DFT results

Task: estimate the SOGGA result for Fe3As in Pm-3m, cubic.
Answer: unit cell volume 45.80 Å³ and number of formula units Z 1

Task: estimate the r²SCAN+D3(BJ) result for Hf2TiTe6 in P-3m1, trigonal.
Answer: volume of the unit cell (Z = 1) 264.2 Å³ and volume per atom 29.36 Å³

Q: What does DFT (r2SCAN) give for NaTa7Nb2C9 in P4/mmm?
A: The cell volume (19 atoms) is 229.1 Å³.

Task: estimate the DFT-PBEsol result for BaSiCl6 in Fm-3m, cubic.
Answer: volume of the conventional unit cell (Z = 4) 1132 Å³